We ran DFT (r2SCAN) on Rb3Nb8O12 (space group P4mm) and found that its unit cell volume (46 atoms) is 700.1 Å³.